DFT results

1. RhRuZn2 (Fm-3m): DFT-PBEsol (remark: another spin order may be lower) net magnetisation per formula unit 0.82 μ_B
2. FeVO2F4 (Pc): DFT-PBE net magnetisation per formula unit 0.00 μ_B
3. K2PdVS4 (Fddd): r2SCAN+rVV10 net magnetisation per formula unit 0.00 μ_B
4. Li2CoAl2Si (P3m1): DFT-r2SCAN net magnetisation per formula unit 0.00 μ_B
5. tetragonal Heusler Rh2FeSn: DFT-HSE06 net magnetisation per formula unit 4.30 μ_B
6. Fe2CrMn (Immm): DFT-r2SCAN (remark: doubtful) net magnetisation per formula unit 5.39 μ_B
7. SrMgTe2 (P-3m1): r2SCAN+rVV10 net magnetisation per formula unit 0.00 μ_B
8. lithium strontium germanate (Pmn21): DFT-r2SCAN net magnetisation per formula unit 0.00 μ_B